Computed values

monoclinic BaCuAgO2 (space group #15) by r²SCAN+rVV10 => unit cell volume 342.3 Å³, number of formula units Z 4
rhombohedral Sc2NSe (space group #166) by r2SCAN => unit cell volume (hexagonal axes, 12 atoms) 184.7 Å³
monoclinic NbWCoAl6 (space group #3) by PET-OMat-S (machine-learned potential) => unit cell volume 136.8 Å³, number of atoms in the cell 9, volume per atom 15.20 Å³
InAlTe2 (space group Cm) by PBEsol => unit cell volume 475.4 Å³, number of atoms in the cell 16, volume per atom 29.71 Å³
tetragonal Hf4CN2 (space group #119) by PET-OMat-S (machine-learned potential) => unit cell volume 189.9 Å³, number of atoms in the cell 14
tetragonal In3GaSe4 (space group #97) by PBEsol => unit cell volume 405.1 Å³, number of formula units Z 2
orthorhombic germanium dioxide (GeO2) (space group #62) by r2SCAN => unit cell volume 145.2 Å³, number of atoms in the cell 12
Ti2MoCo6Ni3 (space group R3m) by HSE06 => unit cell volume (hexagonal axes, Z = 3) 399.1 Å³, volume per atom 11.09 Å³
trigonal Co9AuSn2 (space group #164) by PBEsol => unit cell volume 149.7 Å³, number of atoms in the cell 12, volume per atom 12.47 Å³
LiLuNiPb (space group F-43m) by PBEsol => unit cell volume (Z = 4) 270.5 Å³, volume per atom 16.91 Å³
monoclinic Sc2TiSiO7 (space group #8) by PBEsol => unit cell volume (22 atoms) 268.0 Å³
hexagonal Ca3IrAl3Si2 (space group #189) by r2SCAN => unit cell volume (Z = 1) 178.1 Å³
Ti4ZnGa5 (space group P4/m) by r2SCAN => unit cell volume (Z = 1) 154.3 Å³
delta-niobium nitride by SCAN => unit cell volume 85.08 Å³, number of atoms in the cell 8
trigonal InAlAs2 (space group #156) by r2SCAN => unit cell volume 102.2 Å³, number of formula units Z 1
carbon nitride imide (HC2N3) by PBEsol => unit cell volume 137.3 Å³, number of atoms in the cell 24
orthorhombic Fe5Pt (space group #65) by r2SCAN => unit cell volume (Z = 2) 150.1 Å³
monoclinic CuZn4AlS6 (space group #5) by HSE06 => unit cell volume (24 atoms) 469.4 Å³
orthorhombic Y2Cu2Si3 (space group #63) by r2SCAN => unit cell volume 480.5 Å³, number of formula units Z 4, volume per atom 17.16 Å³
tetragonal Ti2MnPt2CuGa2 (space group #115) by MACE-MPA-0 (machine-learned potential) => unit cell volume 116.0 Å³, number of formula units Z 1
TaPtCu4 (space group F-43m) by r2SCAN => unit cell volume (24 atoms) 306.2 Å³
hexagonal Mg3In2Cl8 (space group #186) by r²SCAN+rVV10 => unit cell volume 702.5 Å³, number of atoms in the cell 26
marcasite-type ruthenium diarsenide by PET-MAD-S 1.6 (machine-learned potential) => unit cell volume (Z = 2) 101.5 Å³
rhombohedral ScSbSe2 (space group #166) by r²SCAN+rVV10 => unit cell volume (hexagonal axes, Z = 3) 316.4 Å³, volume per atom 26.37 Å³